Computed values

HSE06 + spin-orbit coupling run on cubic PZO, p-type conduction finished: thermopower S with 1e+18 carriers/cm³ at 900 K = 790 uV/K, thermopower S with 1e+19 carriers/cm³ at 900 K = 593 uV/K, thermopower S with 1e+20 carriers/cm³ at 900 K = 398 uV/K, thermopower S with 1e+21 carriers/cm³ at 900 K = 224 uV/K
HSE06 + spin-orbit coupling run on SrSi2B2O8 [Pnma, orthorhombic], negative charge carriers (e⁻) finished: thermopower S with 1e+18 carriers/cm³ at 900 K = -553 uV/K, thermopower S with 1e+19 carriers/cm³ at 900 K = -356 uV/K, thermopower S with 1e+20 carriers/cm³ at 900 K = -171 uV/K